Calculated properties

Within RPA@r²SCAN, CaBiSbTiO6 (space group R3, rhombohedral) (remark: doubtful: the cell and its end members may not have kept one structure) is found to have an energy of mixing from CaBi2TiO6 and CaSb2TiO6 in the R3 structure of 32.66 meV/atom.